Simulation summary

Calculations on Cu1 Na1 O1 [I4/mmm] with SevenNet-0+D3(BJ) (machine-learned potential) yield a unit cell volume of 352.5 Å³ and a number of formula units Z of 8.
With EAM (force field), we obtain for L12 Cu3Al a unit cell volume of 53.04 Å³ and a number of atoms in the cell of 4.
With HSE06, we obtain for C2 Mn4 P1 Se1 [P-6m2] (remark: doubtful) a unit cell volume (Z = 1) of 107.8 Å³ and a volume per atom of 13.47 Å³.
With r²SCAN, we obtain for Ga1 W1 [P4/nmm] a unit cell volume of 61.40 Å³ and a number of atoms in the cell of 4.
Calculations on Mo6 N36 Rb1 Si18 Ta3 [Amm2] with r²SCAN yield a unit cell volume (128 atoms) of 1661 Å³ and a volume per atom of 12.98 Å³.
Calculations on Ru1 Si2 Zr2 [Immm] with r²SCAN+rVV10 yield a unit cell volume (10 atoms) of 166.2 Å³ and a volume per atom of 16.62 Å³.
Calculations on Mn3 Ni5 [P4/mmm] with r²SCAN yield a unit cell volume of 91.92 Å³ and a number of atoms in the cell of 8.
Calculations on Br2 H4 K3 Rb3 [C2] with vdW-DF2 yield a unit cell volume of 745.7 Å³ and a number of formula units Z of 2.
Calculations on Mo2 Ta1 W1 [Imm2] with SevenNet-l3i5 (machine-learned potential) yield a unit cell volume of 131.2 Å³, a number of formula units Z of 2 and a volume per atom of 16.41 Å³.
Calculations on Fe6InGe [P4/mmm] with r²SCAN yield a unit cell volume (8 atoms) of 104.3 Å³ and a volume per atom of 13.04 Å³.
With r²SCAN, we obtain for Ga2 Hf3 Ni1 Ta3 [P-62m] a unit cell volume (Z = 1) of 160.3 Å³.
With r²SCAN, we obtain for Ge1 N4 Sn2 [P2_1/m] a unit cell volume (Z = 2) of 213.0 Å³.
With HSE06, we obtain for ε-Cu3Sn [Pmmn] a unit cell volume (Z = 2) of 115.3 Å³.
With PET-OMat-S (machine-learned potential), we obtain for Ag2 Ca3 Zn1 [Cmmm] a unit cell volume of 307.6 Å³, a number of formula units Z of 2 and a volume per atom of 25.63 Å³.
With r²SCAN, we obtain for Au1 Sb3 Ti5 [P6_3/mcm] a unit cell volume (18 atoms) of 330.1 Å³.
With r²SCAN, we obtain for Mo1 N2 Sc1 [F-43m] a unit cell volume of 673.9 Å³, a number of formula units Z of 16 and a volume per atom of 10.53 Å³.